DFT results

Compound  Functional  Result
tetragonal iron trigallide (111)/rhombohedral antimony telluride (0001) heterojunction  r²SCAN+rVV10 with HSE06 band edges  valence band lineup (FeGa₃ measured from Sb₂Te₃) -0.343 eV; conduction band lineup (FeGa₃ measured from Sb₂Te₃) 0.366 eV
Pm-3m Ca3BiN(110) on Pbcm TlF(100)  r²SCAN+rVV10 with HSE06 band edges  valence band lineup (Ca₃BiN measured from TlF) 3.73 eV; conduction band lineup (Ca₃BiN measured from TlF) 0.942 eV